According to r2SCAN meta-GGA, Sc2VO4(AsO4) (I-4m2) has a shortest As–O bond length of 1.68 Å, a shortest V–O bond length of 1.70 Å and a shortest Sc–O bond length of 2.13 Å.

According to DFT (PBEsol), Mo₂Ag₃Co₃ (Amm2) (-1.5% uniaxial deformation along [010]) has an a-axis length of 4.322 Å, a unit cell dimension b of 5.264 Å, a lattice parameter c of 9.805 Å, a mass per unit volume of 10.31 g/cm3, an average nearest-neighbor distance of 2.459 Å and a shortest center-to-vertex distance in the Mo coordination polyhedron of 2.283 Å.

At the r²SCAN with HSE06 band edges level, a substitutional Co impurity at the Mg site (Co_Mg) in Mg₅CdO₆ (C2/m) (crystallographic site 2a located at 0, 0, 0) shows a (2+/1+) defect level above the top of the valence band of 0.65 eV, a (2+/1+) defect level below the bottom of the conduction band of 3.90 eV, a (1+/0) defect level above the top of the valence band of 1.85 eV, a (1+/0) defect level below the bottom of the conduction band of 2.70 eV and a (0/1−) defect level above the top of the valence band of 4.22 eV.

At the r²SCAN+D4 level, the (001) surface of Ag2HgGeTe4 (I-42m) shows a surface energy σ of 0.31 J/m².

At the AMSET without the carriers' screening of phonons (r²SCAN's bands fitted to HSE06's, with spin-orbit coupling) level, ordered Mg₀.₅Zn₀.₅S (P4̄m2) shows an n-type carrier mobility at 600 K computed with AMSET of 55 cm²/Vs, a maximum n-type power factor at 600 K (AMSET) of 3.1 μW/(cm K²), an n-type Seebeck coefficient S (10¹⁹ cm⁻³, 600 K, AMSET) of -203 μV K⁻¹, a zT_max (n-type, 600 K, assumed κ_lat) of 0.16, an AMSET electron mobility along the second-best axis at 600 K of 55 cm²/Vs and an inverse electron lifetime due to polar phonons in the impurity-free crystal at 600 K of 123.5 per ps.

According to r2SCAN meta-GGA, Sr₃W₂N₆ (I4/mmm) (remark: has imaginary modes) has a lowest phonon frequency ω_min (imaginary shown as negative) of -362 1/cm and a maximum phonon frequency of 935 1/cm.

At the r2SCAN meta-GGA level, LuYO3 (Pnma) shows a theoretical min. direct gap of 4.97 eV.

At the HSE06 with spin–orbit coupling level, electrons in the conduction band of BaCaGeO₄ (P2₁/m) shows a S at carrier concentration 1e+18 cm⁻³ and T = 900 K of -535 μV K⁻¹, a S at carrier concentration 1e+19 cm⁻³ and T = 900 K of -339 μV K⁻¹ and a S at carrier concentration 1e+20 cm⁻³ and T = 900 K of -157 μV K⁻¹.